First-principles data

ReFe [C2/m], in the MnFe lattice by PBEsol+DMFT => electronic heat capacity coefficient 4.246 mJ/(mol K²)
PrRhNiGeSb [P4/nmm] by PBEsol+DMFT => electronic heat capacity coefficient 6.795 mJ/(mol K²)
Sr2Ca [I4/mmm] by DFT-r2SCAN => energy above hull (E$_{hull}$) 26 meV/atom, cohesive energy E$_{c}$ 1.88 eV/atom, Fermi-level density of states 0.83 per eV per atom, Sommerfeld parameter γ from the bare DOS at E$_{F}$ 5.85 mJ/(mol K²), density 2.29 g cm⁻³
Pb$_{15}$MgTe$_{16}$ [Im$\bar{3}$m] by r2SCAN, harmonic, at constant volume => constant-volume heat capacity at 298 K (r2SCAN, harmonic approximation) 790 J/(mol K)
Ga$_{2}$AlAsTe$_{3}$ [Cm] by r2SCAN+rVV10 => vibrational contribution to the entropy at 50 K 42.7 J/(mol K), vibrational contribution to the entropy at 100 K 105.7 J/(mol K), vibrational contribution to the entropy at 200 K 200.2 J/(mol K), vibrational contribution to the entropy at 298 K 263.9 J/(mol K), vibrational contribution to the entropy at 600 K 381.5 J/(mol K), vibrational contribution to the entropy at 1000 K 470.4 J/(mol K)
SrMg$_{2}$Ga$_{2}$N$_{4}$ [Cm] by DFT-r2SCAN => vibrational contribution to the entropy at 50 K 9.0 J/(mol K), vibrational contribution to the entropy at 100 K 38.7 J/(mol K), vibrational contribution to the entropy at 200 K 108.0 J/(mol K), vibrational contribution to the entropy at 298 K 169.2 J/(mol K), vibrational contribution to the entropy at 600 K 303.3 J/(mol K), vibrational contribution to the entropy at 1000 K 413.1 J/(mol K)
L12 NiPt$_{3}$ by DFT-r2SCAN => heat capacity at constant pressure (T = 300 K) 102.4 J/(mol K), specific heat (300 K) 0.159 J/g·K, molar electronic heat capacity C$_{e}$ 3.6 J/(mol K)
La$_{6}$Co$_{2}$Pd [P$\bar{3}$1c] by PBEsol+DMFT => electronic heat capacity coefficient 16.911 mJ/(mol K²)